Simulation summary

1. PoSe2 [P-3m1, #164], temperature: 600, bands: hse06, carriers: electrons, doping: 19: r2SCAN's bands fitted to HSE06's (with spin-orbit coupling) band gap of the bands used, in HSE06 with spin-orbit coupling 0.16 eV
2. Li2Se3Sn [Cc, #9]: r2SCAN's bands fitted to HSE06's (with spin-orbit coupling) band gap of the bands used, in HSE06 with spin-orbit coupling 2.13 eV
3. InS6Sc3 [R3, #146]: r2SCAN's bands fitted to HSE06's (with spin-orbit coupling) band gap of the bands used, in HSE06 with spin-orbit coupling 2.37 eV
4. AgAuGeSe3 [Cc, #9], temperature: 600, bands: hse06, carriers: electrons, doping: 19: r2SCAN's bands fitted to HSE06's (with spin-orbit coupling) band gap of the bands used, in HSE06 with spin-orbit coupling 1.88 eV
5. Li2HfTiRhIrGeSi [R3m], temperature: 900, bands: hse06, carriers: holes, doping: 19: r2SCAN's bands fitted to HSE06's (with spin-orbit coupling) band gap of the bands used, in HSE06 with spin-orbit coupling 1.93 eV